## TiNb2Pb3O9 in P-3m1, No. 164
PBEsol+DMFT results
electronic heat capacity coefficient γ: 16.12 mJ/(mol K²)

## Ni8Co3 in C2/m, No. 12
PBEsol+DMFT results
electronic heat capacity coefficient γ: 209.1 mJ/(mol K²)

## TiAu2 in I4/mmm
PBEsol+DMFT results
electronic heat capacity coefficient γ: 7.119 mJ/(mol K²)

## MoO2I2 in C2/c, No. 15, pressure: 6 GPa
PBEsol+DMFT results
electronic heat capacity coefficient γ: 1.780 mJ/(mol K²)

## Mo2ReSe4Te2 in P3m1, No. 156
PBEsol+DMFT results
electronic heat capacity coefficient γ: 11.475 mJ/(mol K²)

## V2Sc in P6/mmm, No. 191, biaxially strained by +3% in the (0001) plane
PBEsol+DMFT results
electronic heat capacity coefficient γ: 9.498 mJ/(mol K²)

## SnNiAu2 in R3m, No. 160
PBEsol+DMFT results
electronic heat capacity coefficient γ: 7.380 mJ/(mol K²)

## Ru2Sc3Mg in P4/mmm, No. 123
PBEsol+DMFT results
electronic heat capacity coefficient γ: 9.456 mJ/(mol K²)

## ScNb2O6 in P-1
PBEsol+DMFT results
electronic heat capacity coefficient γ: 13.788 mJ/(mol K²)

## Mo6Nb(10-11) surface in R-3m, No. 166, 7.6 Å slab
PBEsol+DMFT results
electronic heat capacity coefficient γ: 19.985 mJ/(mol K²)

## GaMnB in Cmmm, No. 65
PBEsol+DMFT results
electronic heat capacity coefficient γ: 6.909 mJ/(mol K²)

## RuCr4 in I4/m, No. 87, biaxially strained by -2% in the (001) plane
PBEsol+DMFT results
electronic heat capacity coefficient γ: 17.365 mJ/(mol K²)

## CrWZrC in P-6m2, No. 187, with the lattice vectors of ZrTaCrC
PBEsol+DMFT results
electronic heat capacity coefficient γ: 13.080 mJ/(mol K²)

## Ti5C2N3 in Immm, No. 71, biaxially strained by -3% in the (001) plane
PBEsol+DMFT results
electronic heat capacity coefficient γ: 8.97 mJ/(mol K²)

## InNi4Nd in F-43m, No. 216
PBEsol+DMFT results
electronic heat capacity coefficient γ: 11.850 mJ/(mol K²)

## VS in Pnma
PBEsol+DMFT results
electronic heat capacity coefficient γ: 7.052 mJ/(mol K²)